Calculated properties

Ru2ErP2 [I4/mmm] by r²SCAN → average Bader volume of Er 14.6 Å^3, average Bader volume of Ru 15.9 Å^3, average Bader volume of P 15.0 Å^3
Ti3Rh2Pt [Cmmm] by r²SCAN → average Bader volume of Ti 9.7 Å^3, average Bader volume of Rh 19.4 Å^3, average Bader volume of Pt 21.8 Å^3
WPaTlO6 [Imma] by r²SCAN → average Bader volume of Tl 36.6 Å^3, average Bader volume of Pa 15.9 Å^3, average Bader volume of W 8.6 Å^3, average Bader volume of O 16.0 Å^3
ordered Hf0.5Zr2.5Si2 [P4/m] by r²SCAN → average Bader volume of Hf 18.2 Å^3, average Bader volume of Zr 16.1 Å^3, average Bader volume of Si 21.8 Å^3
K7O2BrCl2 [I4/mmm] by r²SCAN+rVV10 → average Bader volume of K 22.1 Å^3, average Bader volume of O 19.8 Å^3, average Bader volume of Br 47.3 Å^3, average Bader volume of Cl 42.7 Å^3
ordered HgTe0.8Se0.2 [R3m] by r²SCAN+rVV10 → average Bader volume of Hg 29.5 Å^3, average Bader volume of Te 38.9 Å^3, average Bader volume of Se 32.7 Å^3
InNiMg3 [C2/m] by r²SCAN → average Bader volume of Mg 9.5 Å^3, average Bader volume of Ni 39.0 Å^3, average Bader volume of In 38.2 Å^3
Sr2NiV11O22 [Pm] by r²SCAN+U → average Bader volume of Sr 16.3 Å^3, average Bader volume of Ni 9.8 Å^3, average Bader volume of V 7.4 Å^3, average Bader volume of O 11.7 Å^3